r2SCAN shifted to the HSE06 gap gives Cs2ZnSiO4 [Cmc21, #36] an optical absorption edge at 1 μm⁻¹ (direct transitions only) of 5.77 eV, a computed absorption edge offset above Eg of 0.59 eV, an optical absorption edge at 10 μm⁻¹ (direct transitions only) of 6.64 eV, a direct-transition absorption coefficient α(589 nm) of 0.00 per μm and an ideal solar cell efficiency η (thickness L = 0.5 μm, direct absorption) of 0.0 %. r2SCAN+U shifted to the HSE06 gap gives Cr2O3 [R-3] an optical absorption edge at 1 μm⁻¹ (direct transitions only) of 4.42 eV, a computed absorption edge offset above Eg of 0.48 eV, an optical absorption edge at 10 μm⁻¹ (direct transitions only) of 4.76 eV, a direct-transition absorption coefficient α(589 nm) of 0.00 per μm and an ideal solar cell efficiency η (thickness L = 0.5 μm, direct absorption) of 0.0 %. r2SCAN+U shifted to the HSE06 gap gives CoRh2GeO6 [R3] an optical absorption edge at 1 μm⁻¹ (direct transitions only) of 3.16 eV, a computed absorption edge offset above Eg of 0.15 eV, an optical absorption edge at 10 μm⁻¹ (direct transitions only) of 3.30 eV, a direct-transition absorption coefficient α(589 nm) of 0.00 per μm and an ideal solar cell efficiency η (thickness L = 0.5 μm, direct absorption) of 3.0 %. r2SCAN+rVV10 shifted to the HSE06 gap predicts that Tl2PbBr2F2 [I4/mmm, #139] has an optical absorption edge at 1 μm⁻¹ (direct transitions only) of 3.77 eV, a computed absorption edge offset above Eg of 0.36 eV, an optical absorption edge at 10 μm⁻¹ (direct transitions only) of 3.82 eV, a direct-transition absorption coefficient α(589 nm) of 0.00 per μm and an ideal solar cell efficiency η (thickness L = 0.5 μm, direct absorption) of 0.3 %. r2SCAN+rVV10 shifted to the HSE06 gap predicts that Mg(H2PO4)2·2H2O [P21/c] has an optical absorption edge at 1 μm⁻¹ (direct transitions only) of 8.53 eV, a computed absorption edge offset above Eg of 0.87 eV, an optical absorption edge at 10 μm⁻¹ (direct transitions only) of 9.29 eV, a direct-transition absorption coefficient α(589 nm) of 0.00 per μm and an ideal solar cell efficiency η (thickness L = 0.5 μm, direct absorption) of 0.0 %. r2SCAN+rVV10 shifted to the HSE06 gap predicts that C14H12BBrN2O2 [C2/m, #12] has an optical absorption edge at 1 μm⁻¹ (direct transitions only) of 3.92 eV, a computed absorption edge offset above Eg of 0.27 eV, an optical absorption edge at 10 μm⁻¹ (direct transitions only) of 4.49 eV, a direct-transition absorption coefficient α(589 nm) of 0.00 per μm and an ideal solar cell efficiency η (thickness L = 0.5 μm, direct absorption) of 0.2 %. r2SCAN+rVV10 shifted to the HSE06 gap predicts that C7H13N3O5 [P21, #4] has an optical absorption edge at 1 μm⁻¹ (direct transitions only) of 5.58 eV, a computed absorption edge offset above Eg of 0.11 eV, an optical absorption edge at 10 μm⁻¹ (direct transitions only) of 6.61 eV, a direct-transition absorption coefficient α(589 nm) of 0.00 per μm and an ideal solar cell efficiency η (thickness L = 0.5 μm, direct absorption) of 0.0 %. r2SCAN shifted to the HSE06 gap gives RbZnBP2O8 [P-1, #2] an optical absorption edge at 1 μm⁻¹ (direct transitions only) of 7.49 eV, a computed absorption edge offset above Eg of 0.50 eV, an optical absorption edge at 10 μm⁻¹ (direct transitions only) of 8.35 eV, a direct-transition absorption coefficient α(589 nm) of 0.00 per μm and an ideal solar cell efficiency η (thickness L = 0.5 μm, direct absorption) of 0.0 %. r2SCAN shifted to the HSE06 gap gives PrSbO4 [P21/c, #14] (remark: 4f levels left out) an optical absorption edge at 1 μm⁻¹ (direct transitions only) of 5.27 eV, a computed absorption edge offset above Eg of 0.30 eV, an optical absorption edge at 10 μm⁻¹ (direct transitions only) of 5.94 eV, a direct-transition absorption coefficient α(589 nm) of 0.00 per μm and an ideal solar cell efficiency η (thickness L = 0.5 μm, direct absorption) of 0.0 %. r2SCAN shifted to the HSE06 gap gives SrCa2CuF8 [P-1, #2] an optical absorption edge at 1 μm⁻¹ (direct transitions only) of 5.55 eV, a computed absorption edge offset above Eg of 0.14 eV, an optical absorption edge at 10 μm⁻¹ (direct transitions only) of 7.87 eV, a direct-transition absorption coefficient α(589 nm) of 0.00 per μm and an ideal solar cell efficiency η (thickness L = 0.5 μm, direct absorption) of 0.0 %. r2SCAN+U shifted to the HSE06 gap predicts that La2ZnMnO6 [C2/m, #12] has an optical absorption edge at 1 μm⁻¹ (direct transitions only) of 3.61 eV, a computed absorption edge offset above Eg of 0.16 eV, an optical absorption edge at 10 μm⁻¹ (direct transitions only) of 3.84 eV, a direct-transition absorption coefficient α(589 nm) of 0.00 per μm and an ideal solar cell efficiency η (thickness L = 0.5 μm, direct absorption) of 0.8 %. r2SCAN+rVV10 shifted to the HSE06 gap predicts that CeCl3·7H2O [P-1, #2] has an optical absorption edge at 1 μm⁻¹ (direct transitions only) of 7.82 eV, a computed absorption edge offset above Eg of 3.06 eV, an optical absorption edge at 10 μm⁻¹ (direct transitions only) of 8.79 eV, a direct-transition absorption coefficient α(589 nm) of 0.00 per μm and an ideal solar cell efficiency η (thickness L = 0.5 μm, direct absorption) of 0.0 %. r2SCAN shifted to the HSE06 gap gives LaY7O12 [C2/c, #15] an optical absorption edge at 1 μm⁻¹ (direct transitions only) of 5.65 eV, a computed absorption edge offset above Eg of 0.08 eV, an optical absorption edge at 10 μm⁻¹ (direct transitions only) of 6.32 eV, a direct-transition absorption coefficient α(589 nm) of 0.00 per μm and an ideal solar cell efficiency η (thickness L = 0.5 μm, direct absorption) of 0.0 %. r2SCAN shifted to the HSE06 gap gives Bi3W2SbO12 [P1, #1] an optical absorption edge at 1 μm⁻¹ (direct transitions only) of 3.66 eV, a computed absorption edge offset above Eg of 0.86 eV, an optical absorption edge at 10 μm⁻¹ (direct transitions only) of 4.01 eV, a direct-transition absorption coefficient α(589 nm) of 0.00 per μm and an ideal solar cell efficiency η (thickness L = 0.5 μm, direct absorption) of 1.2 %. r2SCAN+U shifted to the HSE06 gap gives Fe2P2O7·2H2O [P21/c] an optical absorption edge at 1 μm⁻¹ (direct transitions only) of 4.42 eV, a computed absorption edge offset above Eg of 0.34 eV, an optical absorption edge at 10 μm⁻¹ (direct transitions only) of 7.19 eV, a direct-transition absorption coefficient α(589 nm) of 0.00 per μm and an ideal solar cell efficiency η (thickness L = 0.5 μm, direct absorption) of 0.0 %. r2SCAN shifted to the HSE06 gap gives SrBiPuO6 [P-31c] an optical absorption edge at 1 μm⁻¹ (direct transitions only) of 2.87 eV, a computed absorption edge offset above Eg of 0.00 eV, an optical absorption edge at 10 μm⁻¹ (direct transitions only) of 2.95 eV, a direct-transition absorption coefficient α(589 nm) of 0.00 per μm and an ideal solar cell efficiency η (thickness L = 0.5 μm, direct absorption) of 6.1 %.